Calculated properties

Formula, Space group, Case, Functional, Result
Sc3NiRu2Ga3, P-62m, -, DFT-r2SCAN, ΔE_hull 55 meV/atom; cohesive energy per atom 4.82 eV atom⁻¹; DOS at the Fermi level 0.69 per eV per atom; band value of the electronic specific heat coefficient 14.58 mJ/(mol K²); calculated density 6.93 g/cm³
Co2Pd5Pt5, C2/m, -, DFT-r2SCAN, ΔE_hull 27 meV/atom; cohesive energy per atom 4.93 eV atom⁻¹; DOS at the Fermi level 0.99 per eV per atom; band value of the electronic specific heat coefficient 27.8 mJ/(mol K²); calculated density 15.41 g/cm³; SOC-corrected formation energy -0.065 eV atom⁻¹
LaIr2B2N, I4/mmm, -, DFT-r2SCAN, ΔE_hull 0.0 meV/atom; cohesive energy per atom 6.95 eV atom⁻¹; DOS at the Fermi level 0.16 per eV per atom; band value of the electronic specific heat coefficient 2.34 mJ/(mol K²); calculated density 12.09 g/cm³; SOC-corrected formation energy -1.042 eV atom⁻¹
Sc2IrAl8, P4/mmm, -, DFT-r2SCAN, ΔE_hull 7 meV/atom; cohesive energy per atom 4.60 eV atom⁻¹; DOS at the Fermi level 0.30 per eV per atom; band value of the electronic specific heat coefficient 7.7 mJ/(mol K²); calculated density 4.40 g/cm³; SOC-corrected formation energy -0.607 eV atom⁻¹
FeNi14As, P4/mmm, -, DFT-r2SCAN, ΔE_hull 42 meV/atom; cohesive energy per atom 4.58 eV atom⁻¹; DOS at the Fermi level 1.19 per eV per atom; band value of the electronic specific heat coefficient 45.0 mJ/(mol K²); calculated density 9.17 g/cm³
CeS4Cl4, P-1, -, r2SCAN+rVV10, ΔE_hull 109 meV/atom; cohesive energy per atom 3.61 eV atom⁻¹; DOS at the Fermi level 0.36 per eV per atom; band value of the electronic specific heat coefficient 7.74 mJ/(mol K²); calculated density 2.81 g/cm³
nickel cobalt pyrophosphate (NiCoP2O7), C2, -, r2SCAN+U, constant-volume heat capacity at 50 K 28 J/(mol K); constant-volume heat capacity at 100 K 75 J/(mol K); constant-volume heat capacity at 200 K 141 J/(mol K); constant-volume heat capacity at 298 K 180 J/(mol K); constant-volume heat capacity at 600 K 238 J/(mol K); constant-volume heat capacity at 1000 K 258 J/(mol K)
BaPd2As2, I4/mmm, -, DFT-r2SCAN, vibrational entropy at 50 K 28.0 J/(mol K); vibrational entropy at 100 K 81.5 J/(mol K); vibrational entropy at 200 K 156.0 J/(mol K); vibrational entropy at 298 K 203.5 J/(mol K); vibrational entropy at 600 K 289.5 J/(mol K); vibrational entropy at 1000 K 352.5 J/(mol K)
Ti8Cu3Ag, P4/mmm, -, DFT-r2SCAN, ΔE_hull 0.0 meV/atom; cohesive energy per atom 4.43 eV atom⁻¹; DOS at the Fermi level 0.49 per eV per atom; band value of the electronic specific heat coefficient 13.8 mJ/(mol K²); calculated density 6.02 g/cm³
BaTa12S16, Cm, -, DFT-r2SCAN, ΔE_hull 29 meV/atom; cohesive energy per atom 6.22 eV atom⁻¹; DOS at the Fermi level 0.09 per eV per atom; band value of the electronic specific heat coefficient 6.4 mJ/(mol K²); calculated density 8.65 g/cm³; SOC-corrected formation energy -1.221 eV atom⁻¹
Sr2Ni3PdSn4, P-4m2, -, DFT-r2SCAN, ΔE_hull 26 meV/atom; cohesive energy per atom 3.95 eV atom⁻¹; DOS at the Fermi level 0.55 per eV per atom; band value of the electronic specific heat coefficient 12.9 mJ/(mol K²); calculated density 7.26 g/cm³; SOC-corrected formation energy -0.482 eV atom⁻¹
LaCoAs, I41md, on the lattice of LaRhAs, PBEsol+DMFT, Sommerfeld coefficient γ 15.672 mJ/(mol K²)
FeNi2Zn, I4/mmm, -, DFT-r2SCAN, ΔE_hull 13 meV/atom; cohesive energy per atom 4.03 eV atom⁻¹; DOS at the Fermi level 0.29 per eV per atom; band value of the electronic specific heat coefficient 2.76 mJ/(mol K²); calculated density 8.65 g/cm³
CaIrZnIn, C2/m, -, DFT-r2SCAN, ΔE_hull 49 meV/atom; cohesive energy per atom 3.73 eV atom⁻¹; DOS at the Fermi level 0.51 per eV per atom; band value of the electronic specific heat coefficient 4.84 mJ/(mol K²); calculated density 8.19 g/cm³; SOC-corrected formation energy -0.452 eV atom⁻¹
Ti4O5, I4/m, +2% biaxial strain in the (100) plane, PBEsol+DMFT, Sommerfeld coefficient γ 15.048 mJ/(mol K²)
Ca2Pd, I4/mcm, -, DFT-r2SCAN, ΔE_hull 33 meV/atom; cohesive energy per atom 3.26 eV atom⁻¹; DOS at the Fermi level 0.57 per eV per atom; band value of the electronic specific heat coefficient 4.05 mJ/(mol K²); calculated density 3.77 g/cm³